Within r2SCAN meta-GGA, monoclinic Gd₂Ge₂O₇ (C2/m) is found to have a total spin moment of 0.00 μB per formula unit.
Within r2SCAN meta-GGA, MgAu2RhO4 (C2/m) is found to have a total magnetic moment per formula unit of 0.00 μB.
Within TPSS, orthorhombic NiCoIrNb (Pmmm) (remark: another spin order may be lower) is found to have a total magnetic moment per formula unit of 0.74 μB.
rhombohedral Gd₄Ba₃O₉ (R32) was studied in r2SCAN meta-GGA (remark: the magnetic order is undecided), where its total moment μ_tot equals 0.00 μB per formula unit.
Within r2SCAN meta-GGA, trigonal Zr₃Al₂Te₈Cl₂ (P3̄m1) is found to have a total spin moment per formula unit of 0.00 μB.
Within r2SCAN+U, trigonal Mo₂Ba₃LiO₉ (P3̄m1) is found to have a magnetic moment of 1.00 μB/formula unit.
Within LDA+U, NaGdO2 (I41/amd) (remark: other calculations of this phase find no net moment) is found to have a magnetic moment of 7.0 μB per formula unit.
Within r2SCAN meta-GGA, monoclinic AgRuCoScSr (P2₁/m) (remark: the magnetic order is undecided) is found to have a magnetic moment per formula unit of 1.49 μB.
Within r2SCAN meta-GGA, tetragonal Nb₄Ta₆NaS₄ (P4/mmm) is found to have a magnetic moment of 0.00 μB per formula unit.
tetragonal Pd₆CrHf (P4/mmm) was studied in PBEsol+SOC (remark: another spin order may be lower), where its total magnetic moment equals 2.78 μB per formula unit.
Within r2SCAN meta-GGA, monoclinic GaCo₂Ge₂ (C2/c) is found to have a net moment of 0.00 μB/formula unit.
orthorhombic NiHoGe₂ (Cmcm) was studied in HSE06 hybrid DFT (remark: other calculations of this phase find no net moment), where its magnetic moment per formula unit equals 4.07 μB.
orthorhombic OsPaMg₂O₈ (Cmmm) was studied in r2SCAN meta-GGA, where its total magnetic moment equals 0.00 μB per formula unit.
monoclinic V₂CaO₄ (P2₁/m) was studied in r2SCAN+U, where its total spin moment equals 0.00 μB/formula unit.
Within vdW-DF-C09, tetragonal Co₇Cu (P4/mmm) (remark: another spin order may be lower) is found to have a net moment of 11.34 μB/formula unit.
Within r2SCAN meta-GGA, PrTh3Al8 (Pmmn) (remark: 4f moments left out) is found to have a net magnetic moment of 0.30 μB per formula unit.
Li2CuN (Pna21) was studied in r2SCAN meta-GGA, where its total magnetic moment equals 0.00 μB per formula unit.
Within r2SCANh, tetragonal Zn₃₂O₁₆SeS₁₅ (I4̄) is found to have a total spin moment of 0.00 μB per formula unit.
orthorhombic Cu₃YSr₂O₇ (Pmmm) was studied in r2SCAN meta-GGA, where its magnetic moment per formula unit equals 0.00 μB.
orthorhombic perovskite FeSmO₃ was studied in revPBE+D3 (remark: in its own antiferromagnetic order; 4f moments left out), where its magnetic moment equals 0.00 μB per formula unit.
Within r2SCAN meta-GGA, monoclinic Yb₄SrSi₅O₁₇ (P2₁/m) is found to have a magnetic moment per formula unit of 0.00 μB.
Within r2SCAN+rVV10, monoclinic UPb₂Na₃Se₆ (C2/m) is found to have a net moment per formula unit of 0.00 μB.
Within r2SCAN+rVV10, tetragonal Ca₄BaTe₅ (I4/mmm) is found to have a net magnetic moment of 0.00 μB per formula unit.
Within r2SCANh, CdGa24PbAs26 (R3) is found to have a total magnetic moment per formula unit of 0.00 μB.